DFT results

With r²SCAN+rVV10, we obtain for LiBBr<sub>4</sub> in P-42c a m*<sub>DOS</sub> (electrons) of 1.3 m₀, a N<sub>c</sub> at 300 K of 3.9e+19 cm^-3, an energy distance from the lowest conduction band to the next of 0.43 eV, an effective mass of holes of 2.4 m₀, a hole density-of-states effective mass of 2.1 m₀ and a hole effective density of states (Nv) at 300 K of 7.5e+19 cm^-3. Calculations on RbMnP3O9 in Pnma with r²SCAN+U yield a m*<sub>DOS</sub> (electrons) of 0.54 m₀, a N<sub>c</sub> at 300 K of 9.9e+18 cm^-3, an energy distance to the next-lowest conduction band with the same spin orientation of 0.85 eV, a hole density-of-states effective mass of 20 m₀, a hole effective density of states (Nv) at 300 K of 2.3e+21 cm^-3 and an energy separation to the next valence band of the same spin of 0.00 eV. Calculations on NaO<sub>4</sub> in P4/mbm with DFT (r2SCAN) yield a m*<sub>DOS</sub> (electrons) of 16 m₀, a N<sub>c</sub> at 300 K of 1.5e+21 cm^-3, an energy distance to the next-lowest conduction band with the same spin orientation of 0.00 eV, an effective mass of holes of 8.7 m₀, a hole density-of-states effective mass of 15 m₀ and a hole effective density of states (Nv) at 300 K of 1.4e+21 cm^-3. With DFT (r2SCAN), we obtain for AlCdCuS<sub>3</sub> in Cm a m*<sub>DOS</sub> (electrons) of 0.21 m₀, a N<sub>c</sub> at 300 K of 2.5e+18 cm^-3, an energy distance from the lowest conduction band to the next of 1.39 eV, an effective mass of holes of 1.0 m₀, a hole density-of-states effective mass of 3.3 m₀ and a hole effective density of states (Nv) at 300 K of 1.5e+20 cm^-3. Calculations on PdHgCuO<sub>4</sub> in Imma with DFT (r2SCAN) yield a m*<sub>DOS</sub> (electrons) of 0.45 m₀, a N<sub>c</sub> at 300 K of 7.5e+18 cm^-3, an energy distance to the next-lowest conduction band with the same spin orientation of 0.34 eV, an effective mass of holes of 4.5 m₀, a hole density-of-states effective mass of 5.6 m₀ and a hole effective density of states (Nv) at 300 K of 3.3e+20 cm^-3. With DFT (r2SCAN), we obtain for BaCuF4 in I4/mcm a m*<sub>DOS</sub> (electrons) of 21 m₀, a N<sub>c</sub> at 300 K of 2.3e+21 cm^-3, an energy distance to the next-lowest conduction band with the same spin orientation of 0.00 eV, an effective mass of holes of 21 m₀, a hole density-of-states effective mass of 17 m₀ and a hole effective density of states (Nv) at 300 K of 1.8e+21 cm^-3. With DFT (r2SCAN), we obtain for IrCoV<sub>2</sub>Si<sub>2</sub> in Pm a m*<sub>DOS</sub> (electrons) of 0.87 m₀, a N<sub>c</sub> at 300 K of 2e+19 cm^-3, an energy distance from the lowest conduction band to the next of 0.00 eV, an effective mass of holes of 1.3 m₀, a hole density-of-states effective mass of 1.7 m₀ and a hole effective density of states (Nv) at 300 K of 5.5e+19 cm^-3. With r²SCAN+rVV10, we obtain for HgP<sub>2</sub> in P6<sub>3</sub>/mmc a m*<sub>DOS</sub> (electrons) of 0.96 m₀, a N<sub>c</sub> at 300 K of 2.4e+19 cm^-3, an energy distance from the lowest conduction band to the next of 0.03 eV, an effective mass of holes of 0.22 m₀, a hole density-of-states effective mass of 0.35 m₀ and a hole effective density of states (Nv) at 300 K of 5.2e+18 cm^-3. Calculations on spinel MnLu<sub>2</sub>Se<sub>4</sub> with r²SCAN+rVV10 yield a m*<sub>DOS</sub> (electrons) of 0.46 m₀, a N<sub>c</sub> at 300 K of 7.7e+18 cm^-3, an energy distance to the next-lowest conduction band with the same spin orientation of 0.30 eV, an effective mass of holes of 0.88 m₀, a hole density-of-states effective mass of 1.3 m₀ and a hole effective density of states (Nv) at 300 K of 3.8e+19 cm^-3. With DFT (r2SCAN), we obtain for La<sub>6</sub>Sb<sub>4</sub>O<sub>12</sub>Te<sub>3</sub> in Fd-3m a m*<sub>DOS</sub> (electrons) of 1.1 m₀, a N<sub>c</sub> at 300 K of 2.8e+19 cm^-3, an energy distance from the lowest conduction band to the next of 0.00 eV, an effective mass of holes of 0.26 m₀, a hole density-of-states effective mass of 0.25 m₀ and a hole effective density of states (Nv) at 300 K of 3.1e+18 cm^-3. Calculations on Cu2CdSiSe2S2 in Fmm2 with DFT (r2SCAN) yield a m*<sub>DOS</sub> (electrons) of 0.18 m₀, a N<sub>c</sub> at 300 K of 1.9e+18 cm^-3, an energy distance from the lowest conduction band to the next of 0.97 eV, an effective mass of holes of 0.97 m₀, a hole density-of-states effective mass of 1.7 m₀ and a hole effective density of states (Nv) at 300 K of 5.4e+19 cm^-3. With DFT (r2SCAN), we obtain for NaRhF4 in P21/c a m*<sub>DOS</sub> (electrons) of 7.4 m₀, a N<sub>c</sub> at 300 K of 5e+20 cm^-3, an energy distance from the lowest conduction band to the next of 0.96 eV, an effective mass of holes of 11 m₀, a hole density-of-states effective mass of 17 m₀ and a hole effective density of states (Nv) at 300 K of 1.8e+21 cm^-3. Calculations on Pu<sub>2</sub>AgK<sub>3</sub>S<sub>6</sub> in C2/m with r²SCAN+rVV10 yield a m*<sub>DOS</sub> (electrons) of 9.8 m₀, a N<sub>c</sub> at 300 K of 7.7e+20 cm^-3, an energy distance to the next-lowest conduction band with the same spin orientation of 0.00 eV, a spin splitting between the conduction band edges of 1.31 eV, an effective mass of holes of 3.0 m₀ and a hole density-of-states effective mass of 5.3 m₀. With r²SCAN+rVV10, we obtain for C10H17ON in P1 a m*<sub>DOS</sub> (electrons) of 4.0 m₀, a N<sub>c</sub> at 300 K of 2e+20 cm^-3, an energy distance from the lowest conduction band to the next of 0.11 eV, an effective mass of holes of 13 m₀, a hole density-of-states effective mass of 14 m₀ and a hole effective density of states (Nv) at 300 K of 1.4e+21 cm^-3. With r²SCAN+rVV10, we obtain for In<sub>2</sub>TeS<sub>2</sub> in I4<sub>1</sub>md a m*<sub>DOS</sub> (electrons) of 0.24 m₀, a N<sub>c</sub> at 300 K of 2.9e+18 cm^-3, an energy distance from the lowest conduction band to the next of 0.55 eV, an effective mass of holes of 3.7 m₀, a hole density-of-states effective mass of 8.9 m₀ and a hole effective density of states (Nv) at 300 K of 6.6e+20 cm^-3. Calculations on C<sub>6</sub>N<sub>2</sub>Se<sub>2</sub>S<sub>2</sub>Cl<sub>2</sub> in P2<sub>1</sub>/c with r²SCAN+rVV10 yield a m*<sub>DOS</sub> (electrons) of 3.9 m₀, a N<sub>c</sub> at 300 K of 1.9e+20 cm^-3, an energy distance from the lowest conduction band to the next of 0.00 eV, an effective mass of holes of 0.92 m₀, a hole density-of-states effective mass of 5.2 m₀ and a hole effective density of states (Nv) at 300 K of 2.9e+20 cm^-3. Calculations on Na2PrErTe4 in P2/m with r²SCAN+rVV10 yield a m*<sub>DOS</sub> (electrons) of 0.91 m₀, a N<sub>c</sub> at 300 K of 2.2e+19 cm^-3, an energy distance from the lowest conduction band to the next of 0.03 eV, an effective mass of holes of 0.56 m₀, a hole density-of-states effective mass of 0.96 m₀ and a hole effective density of states (Nv) at 300 K of 2.4e+19 cm^-3. Calculations on V<sub>2</sub>MgSr<sub>3</sub>O<sub>9</sub> in P-3m1 with DFT (r2SCAN) yield a m*<sub>DOS</sub> (electrons) of 1.5 m₀, a N<sub>c</sub> at 300 K of 4.5e+19 cm^-3, an energy distance from the lowest conduction band to the next of 0.08 eV, an effective mass of holes of 2.0 m₀, a hole density-of-states effective mass of 4.0 m₀ and a hole effective density of states (Nv) at 300 K of 2e+20 cm^-3. Calculations on ThCeCa<sub>2</sub>N<sub>4</sub> in P2/m with DFT (r2SCAN) yield a m*<sub>DOS</sub> (electrons) of 6.7 m₀, a N<sub>c</sub> at 300 K of 4.4e+20 cm^-3, an energy distance from the lowest conduction band to the next of 0.19 eV, an effective mass of holes of 1.5 m₀, a hole density-of-states effective mass of 1.6 m₀ and a hole effective density of states (Nv) at 300 K of 5.2e+19 cm^-3. With r²SCAN+rVV10, we obtain for TaScBa<sub>2</sub>Se<sub>6</sub> in Fm-3m a m*<sub>DOS</sub> (electrons) of 1.6 m₀, a N<sub>c</sub> at 300 K of 5.1e+19 cm^-3, an energy distance from the lowest conduction band to the next of 0.00 eV, an effective mass of holes of 0.75 m₀, a hole density-of-states effective mass of 2.0 m₀ and a hole effective density of states (Nv) at 300 K of 7.4e+19 cm^-3. With r²SCAN+U, we obtain for Tl2ZnFeF6 in Immm a m*<sub>DOS</sub> (electrons) of 0.56 m₀, a N<sub>c</sub> at 300 K of 1e+19 cm^-3, an energy distance to the next-lowest conduction band with the same spin orientation of 0.20 eV, a hole density-of-states effective mass of 22 m₀, a hole effective density of states (Nv) at 300 K of 2.6e+21 cm^-3 and an energy separation to the next valence band of the same spin of 1.42 eV. Calculations on CsNp2Cl6 in C2/m with r²SCAN+rVV10 yield a m*<sub>DOS</sub> (electrons) of 11 m₀, a N<sub>c</sub> at 300 K of 8.8e+20 cm^-3, an energy distance to the next-lowest conduction band with the same spin orientation of 0.19 eV, a spin splitting between the conduction band edges of 0.86 eV, an effective mass of holes of 5.6 m₀ and a hole density-of-states effective mass of 3.5 m₀. Calculations on KZnAsSe3 in P21/m with r²SCAN+rVV10 yield a m*<sub>DOS</sub> (electrons) of 0.62 m₀, a N<sub>c</sub> at 300 K of 1.2e+19 cm^-3, an energy distance from the lowest conduction band to the next of 0.75 eV, an effective mass of holes of 0.77 m₀, a hole density-of-states effective mass of 2.4 m₀ and a hole effective density of states (Nv) at 300 K of 9.2e+19 cm^-3. With r²SCAN+U+rVV10, we obtain for CsSrMnI6 in P1 a m*<sub>DOS</sub> (electrons) of 8.5 m₀, a N<sub>c</sub> at 300 K of 6.2e+20 cm^-3, an energy distance to the next-lowest conduction band with the same spin orientation of 0.04 eV, an effective mass of holes of 25 m₀, a hole density-of-states effective mass of 6.5 m₀ and a hole effective density of states (Nv) at 300 K of 4.2e+20 cm^-3.